Computed values

Ti2VSnSe8 (P3m1) by r2SCAN+rVV10 (remark: another spin order may be lower) -> net magnetic moment 1.07 μB per formula unit
LaCeN2 (R-3m) by r2SCAN meta-GGA (remark: the magnetic order is undecided) -> magnetic moment 0.00 μB per formula unit
tetragonal TiMnN2 (I41/amd, #141) by r2SCAN meta-GGA -> magnetic moment 3.70 μB per formula unit
tetragonal Ni2In2Co (I4mm, #107) by HSE12 (remark: another spin order may be lower) -> total spin moment per formula unit 2.59 μB
monoclinic InMg3N3 (P21/c, #14) by r2SCAN meta-GGA -> net magnetic moment 0.00 μB/formula unit
monoclinic Zr2Hf2N3 (C2/m, #12) by r2SCAN+rVV10 -> magnetic moment 0.00 μB/formula unit
tetragonal Pb3Pd12Hf (P4/mmm, #123) by r2SCAN meta-GGA -> magnetic moment 0.00 μB per formula unit
tetragonal Ni2MgO4 (I41/amd, #141) by r2SCAN+U -> total spin moment 2.00 μB/formula unit